First-principles data

Ca2Sc2Pb2O (No. 139)
functional: DFT (r2SCAN)
E above hull: 0.0 meV atom⁻¹
cohesive energy Ec: 4.43 eV/atom
electronic DOS g(EF): 0.11 per eV per atom
band value of the electronic specific heat coefficient: 1.82 mJ/(mol K²)
density ρ: 6.07 g/cm^3
E_form (SOC): -1.498 eV/atom

Sc2Zn16In (No. 160)
functional: DFT (r2SCAN)
E above hull: 14 meV atom⁻¹
cohesive energy Ec: 1.99 eV/atom
electronic DOS g(EF): 0.20 per eV per atom
band value of the electronic specific heat coefficient: 8.9 mJ/(mol K²)
density ρ: 7.12 g/cm^3

VRe (No. 11), +4.5% shear strain between [010] and [100]
functional: PBEsol+DMFT
electronic specific heat coefficient Cel/T: 3.080 mJ/(mol K²)

LaZn2 (No. 74)
functional: DFT (r2SCAN)
E above hull: 0.0 meV atom⁻¹
cohesive energy Ec: 2.69 eV/atom
electronic DOS g(EF): 0.87 per eV per atom
band value of the electronic specific heat coefficient: 6.15 mJ/(mol K²)
density ρ: 6.75 g/cm^3

Sn2WMoS8 (No. 156)
functional: PBEsol+DMFT
electronic specific heat coefficient Cel/T: 1.49 mJ/(mol K²)

FeSi4P4 (P1)
functional: r2SCAN, quasi-harmonic to first order, at constant pressure, with the electrons' part, if any
r2SCAN-calculated heat capacity Cp at 300 K: 180.9 J/(mol K)

LaPd2As2 (I4/mmm)
functional: DFT (r2SCAN)
vibrational contribution to the entropy at 50 K: 39.0 J/(mol K)
vibrational contribution to the entropy at 100 K: 94.0 J/(mol K)
vibrational contribution to the entropy at 200 K: 169.0 J/(mol K)
vibrational contribution to the entropy at 298 K: 216.5 J/(mol K)
vibrational contribution to the entropy at 600 K: 302.0 J/(mol K)
vibrational contribution to the entropy at 1000 K: 365.5 J/(mol K)

Sc2GaO4 (No. 12)
functional: PET-MAD, harmonic, on a structure that the potential relaxed and DFT didn't
upper-to-lower edge frequency ratio of the lowest phonon band gap (machine-learning potential, 1 if no gap): 1
zero-point vibrational energy (ZPVE) from a machine-learning interatomic potential: 66.2 meV atom⁻¹
vibrational entropy at 298 K from a machine-learning potential: 126.7 J/(mol K)